Computed values

At the r2SCAN level, Y2SiTe (I4_1/amd, #141) (temperature: 300) shows a 4-phonon to total scattering rate ratio for heat-carrying modes (phonon BTE, r2SCAN, 300 K) of 10.1 %, a phonon mean-free-path at a normalised accumulated thermal conductivity of 0.5 at 300 K (Peierls–Boltzmann equation, r²SCAN) of 41.4 nm and a lattice thermal conductivity enhancement on isotopic purification at 300 K (r2SCAN) of 2.7 %.